DFT results

r²SCAN+rVV10 gives AlNi2Cu3 (space group P6/mmm) a conventional cell volume of 74.18 Å³, a number of formula units Z of 1 and a volume per atom of 12.36 Å³.

DFT-HSE06 predicts that La2PdZnO6 (space group R-3) has a conventional cell volume (hexagonal axes) of 369.9 Å³ and a number of formula units Z of 3.

DFT-r2SCAN predicts that Hf4PbC2As (space group P-6m2) has a conventional cell volume (Z = 1) of 134.5 Å³.

DFT-PBEsol gives BaAu3TlIn2 (space group Pm) a conventional cell volume of 337.6 Å³ and a number of atoms in the cell of 14.

DFT-r2SCAN predicts that BaSrNbTiO6 (space group Pmmm) has a conventional cell volume of 129.5 Å³ and a number of atoms in the cell of 10.

PET-OMAD-S (machine-learned potential) predicts that LiBa2AgAs2 (space group P-6m2) has a conventional cell volume of 159.8 Å³ and a number of formula units Z of 1.

DFT-PBEsol predicts that TaTi3Si4 (space group Pmmm) has a conventional cell volume (Z = 1) of 115.8 Å³ and a volume per atom of 14.48 Å³.

DFT-PBEsol gives Ni3In4 (space group C2/m) a conventional cell volume of 245.7 Å³ and a number of formula units Z of 2.

rev-vdW-DF2 gives RbRhTe2 (space group R3m) a conventional cell volume (hexagonal axes, Z = 3) of 351.6 Å³ and a volume per atom of 29.30 Å³.

DFT-PBE predicts that CaTe2 (space group Pa-3) has a conventional cell volume of 439.6 Å³ and a number of formula units Z of 4.

r²SCAN+rVV10 predicts that Cs2CaMgBi2 (space group P-4m2) has a conventional cell volume (Z = 1) of 245.0 Å³.

DFT-HSE06 gives Li7TaO6 (space group R3) a conventional cell volume (hexagonal axes) of 383.5 Å³ and a number of formula units Z of 3.

DFT-PBE gives BaSrHf2O6 (space group Pmm2) a conventional cell volume of 144.1 Å³ and a number of formula units Z of 1.

BEEF-vdW predicts that Fr3YF6 (space group I4/m) has a conventional cell volume (20 atoms) of 538.6 Å³.

DFT-r2SCAN gives LaThPN4 (space group P-3m1) a conventional cell volume (Z = 2) of 201.5 Å³.

PET-OMat-S (machine-learned potential) predicts that manganese(IV) oxide (space group Pnnm) has a conventional cell volume of 58.51 Å³ and a number of atoms in the cell of 6.

DFT-PBEsol gives LiZrCoPb (space group P4/nmm) a conventional cell volume of 131.9 Å³ and a number of formula units Z of 2.

SevenNet-l3i5 (machine-learned potential) predicts that CsAgO2 (space group C2/c) has a conventional cell volume of 409.8 Å³ and a number of atoms in the cell of 16.

PET-OMAD-S (machine-learned potential) predicts that La3SnN2 (space group I4/mmm) has a conventional cell volume (12 atoms) of 289.9 Å³ and a volume per atom of 24.16 Å³.

DFT-r2SCAN gives AlB2-type ytterbium diboride a conventional cell volume (Z = 1) of 34.68 Å³.

r²SCAN+rVV10 gives BiMo2O7 (space group P2_1/m) a conventional cell volume of 542.4 Å³ and a number of atoms in the cell of 40.

PET-OMat-S (machine-learned potential) gives Cd5HgSe6 (space group P31m) a conventional cell volume (12 atoms) of 360.7 Å³ and a volume per atom of 30.06 Å³.

DFT-r2SCAN gives NpSn3 (space group P4/mmm) a conventional cell volume of 102.5 Å³ and a number of atoms in the cell of 4.

DFT-HSE06 predicts that Al3InAsSb3 (space group Cm) has a conventional cell volume of 462.2 Å³ and a number of formula units Z of 2.